Simulation summary

r2SCAN+rVV10 gives copper at an interstitial site in NaPrSe₂ (R3̄m) (remark: in a cell of 12 atoms, may include the filling of a band) a binding energy of an extra copper atom to the host lattice of -1.73 eV.
HSE06 gives the (102) surface plane of ordered Mg₀.₅Cd₀.₂₅Zn₀.₂₅Se (I4̄2m) (outermost layer Mg₂CdZnSe₄, subsurface Mg₂CdZnSe₄, from the bulk band edges) a surface ionization potential of 6.61 eV.
r2SCAN predicts that TiMnGa₂ (P4/mmm) has a titanium 3d density of states at the Fermi energy per eV per titanium atom of 0.88, a manganese 3d density of states at the Fermi energy per eV per manganese atom of 0.69, a gallium 4s density of states at the Fermi energy per eV per gallium atom of 0.022 and a gallium 4p density of states at the Fermi energy per eV per gallium atom of 0.18.
r2SCAN+U gives NaCr2ThO8 (I-4m2) a mh (∥ ab) of 6.4 mₑ and a mh* (∥ c) of 45 mₑ.
PBE predicts that double perovskite La₂MgTiO₆ has a static dielectric constant ε0 of 36.4. In the lab, La2MgTiO6 (P21/c) shows a static permittivity of 29 (ceramic, microwave frequency).
r2SCAN+rVV10 gives CoPtTe₄ (C2/m) a ħω_p of 3.98 eV, a root-mean-square Fermi velocity of 7.28 ×10⁵ m/s, a ρλ of 24.1 ×10⁻¹⁶ Ω m², a plasma frequency along the direction where it is lowest of 3.11 eV, a largest principal plasma frequency of 4.49 eV and a resistivity scaling figure of merit ρλ for the best axis of 19.0 ×10⁻¹⁶ Ω m².
HSE06 predicts that a complex of nitrogen incorporated on the oxygen sublattice and tin incorporated on the indium sublattice in InGaZnO₄ (P2/m) (an ordered alloy) has a metastable charge-state transition level (3+/4+) referenced to the VBM of 0.70 eV, a metastable charge-state transition level (3+/4+) under the CBM of 2.28 eV, a metastable charge-state transition level (2+/3+) referenced to the VBM of 1.15 eV, a metastable charge-state transition level (2+/3+) under the CBM of 1.83 eV, a metastable charge-state transition level (+/2+) referenced to the VBM of 0.33 eV and a metastable charge-state transition level (+/2+) under the CBM of 2.65 eV.
r2SCAN predicts that Sc₂CuSn₆ (Cmmm) has a lightness in the CIE L*a*b* color space of 85, a CIELAB a* (+ red, − green) of 0.00, a CIE 1976 b* coordinate of 1 and a C* of 1.